Calculated properties

Within DFT (PBEsol), cubic ordered InSb0.25As0.75 [#215] is found to have a volume of the unit cell of 238.6 Å³ and a number of atoms in the cell of 8.

Within PET-OMat-S (machine-learned potential), rhombohedral PbHgSeTe [#160] is found to have a volume of the conventional unit cell (hexagonal axes) of 358.9 Å³, a number of formula units Z of 3 and a volume per atom of 29.91 Å³.

monoclinic Sr2In2O2Te3 [#12] was studied in SevenNet-l3i5 (machine-learned potential), where its conventional cell volume equals 487.7 Å³ and its number of atoms in the cell equals 18.

tetragonal Ta2WAl [#123] was studied in HSE06 hybrid DFT, where its volume of the unit cell (4 atoms) equals 66.79 Å³ and its volume per atom equals 16.70 Å³.

Within r2SCAN meta-GGA, Sc2Zn [I4/mmm] is found to have a cell volume (6 atoms) of 125.5 Å³ and a volume per atom of 20.92 Å³.

monoclinic Ti6RhPt5 [#12] was studied in r2SCAN meta-GGA, where its cell volume equals 366.2 Å³, its number of atoms in the cell equals 24 and its volume per atom equals 15.26 Å³.

SrOCl [C2/m] was studied in rVV10, where its cell volume V equals 248.7 Å³ and its number of formula units Z equals 4.

orthorhombic MnFe2Sn3 [#65] was studied in r2SCAN meta-GGA, where its unit cell volume (12 atoms) equals 224.4 Å³.

cubic CoS [#216] was studied in DFT-LDA, where its volume of the unit cell equals 114.3 Å³ and its number of formula units Z equals 4.

Within r2SCAN+rVV10, WXe2Cl6 [Fm-3m] is found to have a conventional cell volume (Z = 4) of 1241 Å³.

Within MACE-MPA-0 (machine-learned potential), orthorhombic Zr2GeSiO8 [#65] is found to have a unit cell volume of 264.7 Å³ and a number of formula units Z of 2.

monoclinic Ti5MoN6 [#12] was studied in r2SCAN meta-GGA, where its volume of the conventional unit cell equals 229.4 Å³ and its number of formula units Z equals 2.

trigonal ZnZrCSe [#156] was studied in PET-OMAD-S+D3(BJ) (machine-learned potential), where its conventional cell volume (Z = 1) equals 69.42 Å³.

Within WC, tetragonal CdZnS2 [#115] is found to have a conventional cell volume of 87.35 Å³, a number of formula units Z of 1 and a volume per atom of 21.84 Å³.

Within r2SCAN+rVV10, orthorhombic Cs3Zn(NO3)I4 [#62] is found to have a cell volume V (Z = 4) of 1613 Å³.

orthorhombic CsInBr4 [#62] was studied in r2SCAN+rVV10, where its conventional cell volume (Z = 4) equals 944.4 Å³.

Within DFT (PBE), Fe3Ni3P2 [C2] is found to have a unit cell volume (Z = 4) of 354.2 Å³ and a volume per atom of 11.07 Å³.

Y2SSe2 [P-6m2] was studied in SCAN, where its unit cell volume equals 148.1 Å³ and its number of formula units Z equals 1.

tetragonal Mg2MnH6 [#139] was studied in r2SCAN meta-GGA, where its cell volume V equals 135.7 Å³ and its number of formula units Z equals 2.

Within HSE06 hybrid DFT, tetragonal La2PtZnN [#123] is found to have a conventional cell volume of 103.5 Å³ and a number of formula units Z of 1.

Within DFT (PBEsol), RbMgSbI6 [P312] is found to have a cell volume V (9 atoms) of 403.9 Å³.

Within r2SCAN+rVV10, orthorhombic MnOCl2 [#71] is found to have a unit-cell volume of 135.8 Å³, a number of formula units Z of 2 and a volume per atom of 16.97 Å³.

Within DFT (PBEsol), orthorhombic AlIn3PAsSb2 [#38] is found to have a unit cell volume of 466.2 Å³, a number of formula units Z of 2 and a volume per atom of 29.14 Å³.

Within DFT (PBE), tetragonal Ta2O5 [#139] is found to have a unit cell volume (14 atoms) of 263.1 Å³.